With r²SCAN+rVV10, we obtain for Rb2SnIBr5 (I4mm, tetragonal) a volume of the conventional unit cell (Z = 2) of 626.0 Å³.

Calculations on TaMoN2 (P-6m2, hexagonal) with PET-OMat-S (machine-learned potential) yield a unit-cell volume of 84.03 Å³ and a number of atoms in the cell of 8.

With HSE12s, we obtain for KCu4P3 (R-3m) a volume of the conventional unit cell (hexagonal axes) of 425.7 Å³ and a number of atoms in the cell of 24.

Calculations on CaC2-I (I4/mmm, tetragonal) with PBEsol+D3 yield a unit-cell volume (Z = 2) of 92.13 Å³.

With r²SCAN+D3(BJ), we obtain for RaAl2Br6 (R3) a cell volume V (hexagonal axes) of 997.2 Å³ and a number of atoms in the cell of 27.

With BEEF-vdW, we obtain for V2Cu (Fmmm, orthorhombic) a conventional cell volume (Z = 4) of 156.4 Å³ and a volume per atom of 13.04 Å³.

With r2SCAN, we obtain for BaHfPb2O6 (P4mm) a unit cell volume (Z = 1) of 149.8 Å³.

Calculations on SiSn (Cm) with r2SCAN yield a volume of the conventional unit cell of 649.4 Å³, a number of formula units Z of 12 and a volume per atom of 27.06 Å³.

Calculations on La2PtZn (Amm2) with r²SCAN+SOC yield a unit cell volume (Z = 2) of 210.7 Å³.

Calculations on RuSb4 (P21/c) with LAK yield a cell volume (10 atoms) of 271.9 Å³.

With r²SCAN+rVV10, we obtain for Sr3Sn2Se5 (P-1) a conventional cell volume (10 atoms) of 296.6 Å³.

With r²SCAN+rVV10, we obtain for Sr5Nb4O15 (P-3c1) a unit cell volume (48 atoms) of 632.2 Å³.

With r²SCAN+rVV10, we obtain for C6O2N4F6 (P2_1/c, monoclinic) a unit cell volume of 416.2 Å³ and a number of formula units Z of 2.

Calculations on YOs2B2 (Fddd, orthorhombic) with PBEsol yield a volume of the unit cell (Z = 8) of 573.2 Å³ and a volume per atom of 14.33 Å³.

Calculations on La2NiAl4Ge2 (I4/mmm, tetragonal) with vdW-DF2 yield a volume of the unit cell (Z = 2) of 396.2 Å³.

Calculations on Pt3Ga (I4/mcm) with PET-OMat-S (machine-learned potential) yield a conventional cell volume (16 atoms) of 245.7 Å³.

Calculations on Cs2CrCl4 (I4/mmm, tetragonal) with LDA yield a cell volume (Z = 2) of 392.5 Å³ and a volume per atom of 28.04 Å³.

Calculations on SrNiZnGe2 (I4mm, tetragonal) with r2SCAN yield a cell volume (10 atoms) of 189.6 Å³.

With r2SCAN, we obtain for RuCu2Al3 (Fmm2, orthorhombic) a volume of the unit cell of 326.5 Å³, a number of atoms in the cell of 24 and a volume per atom of 13.60 Å³.

With r2SCAN, we obtain for TaMnFeSi (F-43m, cubic) a unit-cell volume (16 atoms) of 194.4 Å³.

With rigid-ion Morse (force field), we obtain for CaZrO3 (I4/mcm, tetragonal) a unit cell volume of 267.0 Å³ and a number of formula units Z of 4.

Calculations on Ti2NbZn3 (P4/mmm, tetragonal) with r2SCAN yield a unit cell volume (6 atoms) of 93.18 Å³.

Calculations on AgCuBi2O2Se2 (P-4m2, tetragonal) with PBEsol yield a conventional cell volume of 141.8 Å³, a number of formula units Z of 1 and a volume per atom of 17.73 Å³.

Calculations on L10 FePt with LDA yield a unit cell volume (Z = 1) of 25.97 Å³.

With EAM (force field), we obtain for AuAg3 (Pmm2, orthorhombic) a volume of the unit cell (4 atoms) of 67.83 Å³ and a volume per atom of 16.96 Å³.

With r2SCAN, we obtain for Ge (P43212) a volume of the conventional unit cell of 251.3 Å³ and a number of atoms in the cell of 12.

Calculations on Mn4Fe4CO (Pmmm, orthorhombic) with PBEsol yield a volume of the unit cell of 107.5 Å³, a number of formula units Z of 1 and a volume per atom of 10.75 Å³.

With PBEsol, we obtain for YHg (Pm-3m, cubic) a unit cell volume of 47.96 Å³, a number of atoms in the cell of 2 and a volume per atom of 23.98 Å³.

Calculations on RbTlHfSe3 (P2_1/m, monoclinic) with r²SCAN+rVV10 yield a cell volume V of 349.2 Å³ and a number of formula units Z of 2.

With r2SCAN, we obtain for Tb2Pt2Pb (P4/mbm, tetragonal) a volume of the unit cell of 225.1 Å³, a number of formula units Z of 2 and a volume per atom of 22.51 Å³.

Calculations on ZrReNi2B2 (Cmmm, orthorhombic) with r2SCAN yield a unit-cell volume of 136.4 Å³ and a number of formula units Z of 2.

Calculations on tetragonal TlS (I4/mcm, tetragonal) with HSEsol yield a conventional cell volume of 407.7 Å³, a number of formula units Z of 8 and a volume per atom of 25.48 Å³.